Calculated properties

* KNd(CO$_3$)$_2$ (space group Pmn2$_1$, no. 31): r²SCAN (remark: 4f levels left out) switching barrier upper bound 366 meV/atom, ideal switching field upper bound 240 MV/cm, non-polar reference's energy above the crystal 366 meV/atom